First-principles data

Task: estimate the HSE06 result for tantalum in an interstitial position in CN<sub>4</sub>Si<sub>2</sub> (#41).
Answer: (1+/0) CTL above the VBM 2.57 eV, (1+/0) CTL below the CBM 3.22 eV, (0/1-) CTL above the VBM 2.78 eV, (0/1-) CTL below the CBM 3.01 eV, (1-/3-) CTL above the VBM 5.49 eV and (1-/3-) CTL below the CBM 0.30 eV

Task: estimate the DD-RSH-CAM result for strontium-site iron in BiI<sub>5</sub>Sr<sub>4</sub> (#12) (4i site at (0.5, 0, 0.76)).
Answer: (0/1-) CTL above the VBM 2.47 eV and (0/1-) CTL below the CBM 0.24 eV

Q: What does HSE06 give for magnesium-site iron in orthorhombic magnesium silicon nitride?
A: The (1+/0) CTL above the VBM is 1.63 eV, the (1+/0) CTL below the CBM is 3.90 eV, the (0/1-) CTL above the VBM is 4.50 eV and the (0/1-) CTL below the CBM is 1.03 eV.

Q: What does HSE06 give for hafnium-site tungsten in ferroelectric orthorhombic hafnium oxide (remark: some electrons of W_Hf(-4) may be the host's own; some electrons of W_Hf(-6) may be the host's own; W_Hf(-6) may not be converged; the host may rearrange around W_Hf(-6))?
A: The (4-/6-) CTL above the VBM is 5.81 eV and the (4-/6-) CTL below the CBM is 0.28 eV.

Task: estimate the r2SCAN with HSE06 band edges result for La on Sr's site in Sr4Ta2O9 (P63/m) (site 2b at 0 0 0) (remark: further charges may be stable).
Answer: (1+/0) CTL above the VBM 4.78 eV and (1+/0) CTL below the CBM 1.11 eV

Task: estimate the HSE06 result for oxygen-site sulfur in tetragonal germanium dioxide.
Answer: (2+/1+) CTL above the VBM 0.92 eV, (2+/1+) CTL below the CBM 2.84 eV, (1+/0) CTL above the VBM 1.29 eV and (1+/0) CTL below the CBM 2.46 eV

Task: estimate the HSE06 result for C on Sb's site in Ca3SbBO3 (P63/mmc).
Answer: (2+/1+) CTL above the VBM 0.09 eV, (2+/1+) CTL below the CBM 2.80 eV, (1+/0) CTL above the VBM 0.90 eV, (1+/0) CTL below the CBM 2.00 eV, (0/1-) CTL above the VBM 1.43 eV and (0/1-) CTL below the CBM 1.47 eV

Q: What does r2SCAN with HSE06 band edges give for arsenic-site silicon in alpha-quartz-type boron arsenate (remark: further charges may be stable)?
A: The (0/1-) CTL above the VBM is 2.15 eV and the (0/1-) CTL below the CBM is 4.42 eV.

Q: What does HSE06 give for hydrogen in an interstitial position in CaCuFS (#129) (remark: further charges may be stable)?
A: The (1+/1-) CTL above the VBM is 1.35 eV and the (1+/1-) CTL below the CBM is 1.54 eV.

Task: estimate the r2SCAN+rVV10 with HSE06 band edges result for selenium-site antimony in As<sub>2</sub>CsSe<sub>3</sub> (#62) (multiplicity 4, Wyckoff letter c, fractional position 0.09, 0.25, 0.59).
Answer: (2+/1+) CTL above the VBM 0.39 eV, (2+/1+) CTL below the CBM 1.68 eV, (1+/0) CTL above the VBM 0.79 eV, (1+/0) CTL below the CBM 1.28 eV, (0/1-) CTL above the VBM 0.84 eV and (0/1-) CTL below the CBM 1.23 eV

Q: What does r2SCAN with HSE06 band edges give for zirconium-site antimony in zirconium tetrafluoride (ZrF<sub>4</sub>) (#14)?
A: The (1+/1-) CTL above the VBM is 4.38 eV and the (1+/1-) CTL below the CBM is 3.46 eV.

Task: estimate the r2SCAN result for a complex of zirconium-site hafnium and oxygen-site chlorine in m-zirconia.
Answer: (1+/0) CTL above the VBM 4.05 eV

Q: What does DD-RSH-CAM give for Cl on O's site in Ba5Pt2O9 (P321) (site 6g at 0.18 0.49 0.03)?
A: The (1+/0) CTL above the VBM is 2.29 eV, the (1+/0) CTL below the CBM is 2.76 eV, the (0/1-) CTL above the VBM is 2.66 eV and the (0/1-) CTL below the CBM is 2.38 eV.

Task: estimate the HSE06 result for antisite arsenic on the sulfur sublattice in As<sub>4</sub>CdGa<sub>4</sub>S (#160).
Answer: (0/1-) CTL above the VBM 0.04 eV and (0/1-) CTL below the CBM 1.20 eV

Q: What does r2SCAN+rVV10 with HSE06 band edges give for silver-site holmium in chalcopyrite silver indium telluride (remark: further charges may be stable; 4f levels left out)?
A: The (2+/1+) CTL above the VBM is 0.96 eV, the (2+/1+) CTL below the CBM is 0.03 eV, the (1+/0) CTL above the VBM is 0.98 eV and the (1+/0) CTL below the CBM is 0.01 eV.

Task: estimate the r2SCAN+rVV10 with HSE06 band edges result for nitrogen-site oxygen in AgC<sub>3</sub>N<sub>2</sub>H<sub>6</sub>S (#2) (2i site at (0.4, 0.26, 0.93)) (remark: further charges may be stable).
Answer: (1+/1-) CTL above the VBM 2.24 eV and (1+/1-) CTL below the CBM 2.17 eV